Computed values

Task: estimate the r2SCAN+rVV10 result for erlichmanite (OsS2).
Answer: cohesion energy 5.44 eV per atom
In the lab, it shows a cohesive energy of 5.19 eV per atom.